Calculated properties

Compound  Symmetry  Method  Remark  Result
Ga4 Pt13 Y6  Im-3m  r2SCAN  -  unit cell volume 857.0 Å³; number of atoms in the cell 46
C5H9NO3  P2_1/c  r2SCAN+rVV10  -  volume of the unit cell 573.1 Å³; number of formula units Z 4
Bi1 Nb1 O6 Pb2  Amm2  RPBE  doubtful: it relaxed to a cell whose proportions differ from the given one's by over 8%  unit cell volume (Z = 2) 389.9 Å³
In1 P1  P6_3/mmc  vdW-DF3-opt2  -  cell volume (4 atoms) 84.95 Å³; volume per atom 21.24 Å³
Cs1 I5 In4  I4/m  PBEsol  -  unit cell volume (20 atoms) 852.1 Å³
ordered In0.5Ga0.5Sb0.5As0.5  P4/nmm  HISS  -  cell volume V 188.5 Å³; number of atoms in the cell 8
Au1 Cu5  P-62m  HSE06  -  unit cell volume 78.27 Å³; number of atoms in the cell 6
Au2 Pt1 Y1  P4/mmm  TM  -  conventional cell volume (4 atoms) 74.32 Å³